DFT results

r2SCAN gives behierite (BTaO4) a frequency of the lowest Γ-point optical mode (negative values denote imaginary frequencies) of 162.5 1/cm, an orientation-averaged linear thermal expansion coefficient αL(300 K) of 2.909 ppm/K, a CTE perpendicular to c at 300 K of 2.962 ppm/K, an αc at 300 K of 2.802 ppm/K, a mean Gruneisen parameter ⟨γ⟩ (300 K) of 0.930 and a constant-pressure heat capacity (Cp) at 300 K of 89.16 J/(mol K).
PET-OMAD-S (machine-learned potential) predicts that MgCd2STe2 in #8 has a frequency of the lowest Γ-point optical mode (negative values denote imaginary frequencies) of 37.19 1/cm, an orientation-averaged linear thermal expansion coefficient αL(300 K) of 3.863 ppm/K, a mean Gruneisen parameter ⟨γ⟩ (300 K) of 0.387, a constant-pressure heat capacity (Cp) at 300 K of 142.26 J/(mol K) and an absolute entropy at 298.15 K of 248.94 J/(mol K).
PBEsol gives cotunnite (lead chloride) (PbCl2) (at 2 GPa) a frequency of the lowest Γ-point optical mode (negative values denote imaginary frequencies) of 26.45 1/cm, an orientation-averaged linear thermal expansion coefficient αL(300 K) of 19.77 ppm/K, a mean Gruneisen parameter ⟨γ⟩ (300 K) of 1.508, a constant-pressure heat capacity (Cp) at 300 K of 74.16 J/(mol K) and an absolute entropy at 298.15 K of 127.71 J/(mol K). In experiments on PbCl2 (Pnma) at ambient pressure, the linear thermal expansion coefficient is 31 10⁻⁶/K (293 to 393 K), the heat capacity is 18.2 cal/(mol K) (298 K) and the standard entropy is 136.3 J/(mol K).
PBEsol predicts that HfSnO4 in #14 has a frequency of the lowest Γ-point optical mode (negative values denote imaginary frequencies) of 86.84 1/cm, an orientation-averaged linear thermal expansion coefficient αL(300 K) of 2.782 ppm/K, a mean Gruneisen parameter ⟨γ⟩ (300 K) of 0.667, a constant-pressure heat capacity (Cp) at 300 K of 115.02 J/(mol K) and an absolute entropy at 298.15 K of 117.66 J/(mol K).
PBEsol gives antiperovskite Ca3SnO in Pm-3m a frequency of the lowest Γ-point optical mode (negative values denote imaginary frequencies) of 119.9 1/cm, an orientation-averaged linear thermal expansion coefficient αL(300 K) of 14.55 ppm/K, a mean Gruneisen parameter ⟨γ⟩ (300 K) of 1.502, a constant-pressure heat capacity (Cp) at 300 K of 117.15 J/(mol K) and an absolute entropy at 298.15 K of 153.55 J/(mol K).
PET-OMAD-S (machine-learned potential) predicts that molybdenum triboride (MoB3) in #166 has a frequency of the lowest Γ-point optical mode (negative values denote imaginary frequencies) of 230.5 1/cm, an orientation-averaged linear thermal expansion coefficient αL(300 K) of 4.017 ppm/K, a mean Gruneisen parameter ⟨γ⟩ (300 K) of 1.134, a constant-pressure heat capacity (Cp) at 300 K of 59.88 J/(mol K) and an absolute entropy at 298.15 K of 42.96 J/(mol K).
PET-OMAD-S (machine-learned potential) gives In2GaAlP4 in #115 a frequency of the lowest Γ-point optical mode (negative values denote imaginary frequencies) of 57.94 1/cm, an orientation-averaged linear thermal expansion coefficient αL(300 K) of 4.061 ppm/K, a mean Gruneisen parameter ⟨γ⟩ (300 K) of 0.544, a constant-pressure heat capacity (Cp) at 300 K of 176.88 J/(mol K) and an absolute entropy at 298.15 K of 229.60 J/(mol K).
PBEsol gives CoPtSi in F-43m a frequency of the lowest Γ-point optical mode (negative values denote imaginary frequencies) of 231.8 1/cm, an orientation-averaged linear thermal expansion coefficient αL(300 K) of 7.237 ppm/K, a mean Gruneisen parameter ⟨γ⟩ (300 K) of 1.754, a constant-pressure heat capacity (Cp) at 300 K of 67.77 J/(mol K) and an absolute entropy at 298.15 K of 81.57 J/(mol K).
PET-OMAD-S (machine-learned potential) gives InNiBi in #216 a frequency of the lowest Γ-point optical mode (negative values denote imaginary frequencies) of 119.7 1/cm, an orientation-averaged linear thermal expansion coefficient αL(300 K) of 13.57 ppm/K, a mean Gruneisen parameter ⟨γ⟩ (300 K) of 1.750, a constant-pressure heat capacity (Cp) at 300 K of 74.37 J/(mol K) and an absolute entropy at 298.15 K of 127.14 J/(mol K).
r2SCAN predicts that Sn2PbSiO8 in #12 has a frequency of the lowest Γ-point optical mode (negative values denote imaginary frequencies) of 94.77 1/cm, an orientation-averaged linear thermal expansion coefficient αL(300 K) of 5.284 ppm/K, a mean Gruneisen parameter ⟨γ⟩ (300 K) of 1.156, a constant-pressure heat capacity (Cp) at 300 K of 217.3 J/(mol K) and an absolute entropy at 298.15 K of 202.1 J/(mol K).
PBEsol predicts that CaIn2As2 in R-3m has a frequency of the lowest Γ-point optical mode (negative values denote imaginary frequencies) of 55.13 1/cm, an orientation-averaged linear thermal expansion coefficient αL(300 K) of 11.53 ppm/K, a CTE perpendicular to c at 300 K of 10.64 ppm/K, an αc at 300 K of 13.33 ppm/K, a mean Gruneisen parameter ⟨γ⟩ (300 K) of 1.177 and a constant-pressure heat capacity (Cp) at 300 K of 121.30 J/(mol K).
r2SCAN predicts that Hg2AgAlTe4 in #121 has a frequency of the lowest Γ-point optical mode (negative values denote imaginary frequencies) of 23.85 1/cm, an orientation-averaged linear thermal expansion coefficient αL(300 K) of 7.113 ppm/K, a mean Gruneisen parameter ⟨γ⟩ (300 K) of 0.762, a constant-pressure heat capacity (Cp) at 300 K of 193.60 J/(mol K) and an absolute entropy at 298.15 K of 384.88 J/(mol K).
r2SCAN gives LaCuSe2 in C2/m a frequency of the lowest Γ-point optical mode (negative values denote imaginary frequencies) of 51.04 1/cm, an orientation-averaged linear thermal expansion coefficient αL(300 K) of 13.79 ppm/K, a mean Gruneisen parameter ⟨γ⟩ (300 K) of 1.395, a constant-pressure heat capacity (Cp) at 300 K of 98.24 J/(mol K) and an absolute entropy at 298.15 K of 161.72 J/(mol K).
r2SCAN gives Ga3AlP2Sb2 in #35 a frequency of the lowest Γ-point optical mode (negative values denote imaginary frequencies) of 67.89 1/cm, an orientation-averaged linear thermal expansion coefficient αL(300 K) of 5.435 ppm/K, a mean Gruneisen parameter ⟨γ⟩ (300 K) of 0.716, a constant-pressure heat capacity (Cp) at 300 K of 181.76 J/(mol K) and an absolute entropy at 298.15 K of 246.00 J/(mol K).
PET-OMAD-S (machine-learned potential) gives HfTe4 in #124 a frequency of the lowest Γ-point optical mode (negative values denote imaginary frequencies) of 60.84 1/cm, an orientation-averaged linear thermal expansion coefficient αL(300 K) of 8.390 ppm/K, a mean Gruneisen parameter ⟨γ⟩ (300 K) of 0.638, a constant-pressure heat capacity (Cp) at 300 K of 122.30 J/(mol K) and an absolute entropy at 298.15 K of 218.10 J/(mol K).
PET-OMAD-S (machine-learned potential) gives W3V in #123 a frequency of the lowest Γ-point optical mode (negative values denote imaginary frequencies) of 147.0 1/cm, an orientation-averaged linear thermal expansion coefficient αL(300 K) of 5.328 ppm/K, a mean Gruneisen parameter ⟨γ⟩ (300 K) of 1.656, a constant-pressure heat capacity (Cp) at 300 K of 94.12 J/(mol K) and an absolute entropy at 298.15 K of 123.56 J/(mol K).
r2SCAN gives germanium dioxide (GeO2) in #40 a frequency of the lowest Γ-point optical mode (negative values denote imaginary frequencies) of 41.43 1/cm, a mean Gruneisen parameter ⟨γ⟩ (300 K) of 0.225, a constant-pressure heat capacity (Cp) at 300 K of 52.56 J/(mol K) and an absolute entropy at 298.15 K of 59.88 J/(mol K). Experimentally, GeO2 (amorphous) has a Grüneisen parameter of 0.2 (293 K). Experimentally, GeO2 (hexagonal, P3121) has a heat capacity of 52.13 J/(mol K) (298 K). Experimentally, GeO2 (phase not stated) has a standard entropy of 55.3 J/(mol K) (298 K).
PBEsol gives ZrNiSi in #62 a frequency of the lowest Γ-point optical mode (negative values denote imaginary frequencies) of 143.1 1/cm, an orientation-averaged linear thermal expansion coefficient αL(300 K) of 7.982 ppm/K, a mean Gruneisen parameter ⟨γ⟩ (300 K) of 1.647, a constant-pressure heat capacity (Cp) at 300 K of 68.22 J/(mol K) and an absolute entropy at 298.15 K of 77.04 J/(mol K).
r2SCAN gives Hf2Sn in #139 a frequency of the lowest Γ-point optical mode (negative values denote imaginary frequencies) of 146.3 1/cm, an orientation-averaged linear thermal expansion coefficient αL(300 K) of 8.433 ppm/K, a CTE perpendicular to c at 300 K of 5.491 ppm/K, an αc at 300 K of 14.32 ppm/K, a mean Gruneisen parameter ⟨γ⟩ (300 K) of 1.626 and a constant-pressure heat capacity (Cp) at 300 K of 74.43 J/(mol K).
PBEsol gives Heusler LiPd2Ge in Fm-3m a frequency of the lowest Γ-point optical mode (negative values denote imaginary frequencies) of 130.1 1/cm, an orientation-averaged linear thermal expansion coefficient αL(300 K) of 15.18 ppm/K, a mean Gruneisen parameter ⟨γ⟩ (300 K) of 2.279, a constant-pressure heat capacity (Cp) at 300 K of 94.80 J/(mol K) and an absolute entropy at 298.15 K of 132.84 J/(mol K).
PBEsol predicts that Ga2AsSb in Pmm2 has a frequency of the lowest Γ-point optical mode (negative values denote imaginary frequencies) of 42.97 1/cm, an orientation-averaged linear thermal expansion coefficient αL(300 K) of 6.026 ppm/K, a mean Gruneisen parameter ⟨γ⟩ (300 K) of 0.693, a constant-pressure heat capacity (Cp) at 300 K of 94.60 J/(mol K) and an absolute entropy at 298.15 K of 145.84 J/(mol K).
PET-OMAD-S (machine-learned potential) gives Ga3As2Sb in P3m1 a frequency of the lowest Γ-point optical mode (negative values denote imaginary frequencies) of 46.70 1/cm, an orientation-averaged linear thermal expansion coefficient αL(300 K) of 5.605 ppm/K, a CTE perpendicular to c at 300 K of 6.545 ppm/K, an αc at 300 K of 3.724 ppm/K, a mean Gruneisen parameter ⟨γ⟩ (300 K) of 0.595 and a constant-pressure heat capacity (Cp) at 300 K of 141.60 J/(mol K).
r2SCAN predicts that scandium(III) telluride (Sc2Te3) in #71 has a frequency of the lowest Γ-point optical mode (negative values denote imaginary frequencies) of 54.48 1/cm, an orientation-averaged linear thermal expansion coefficient αL(300 K) of 12.80 ppm/K, a mean Gruneisen parameter ⟨γ⟩ (300 K) of 1.036, a constant-pressure heat capacity (Cp) at 300 K of 121.45 J/(mol K) and an absolute entropy at 298.15 K of 203.65 J/(mol K).
PBEsol gives In3GaAl2Sb6 in #25 a frequency of the lowest Γ-point optical mode (negative values denote imaginary frequencies) of 35.23 1/cm, an orientation-averaged linear thermal expansion coefficient αL(300 K) of 4.431 ppm/K, a mean Gruneisen parameter ⟨γ⟩ (300 K) of 0.512, a constant-pressure heat capacity (Cp) at 300 K of 284.8 J/(mol K) and an absolute entropy at 298.15 K of 481.9 J/(mol K).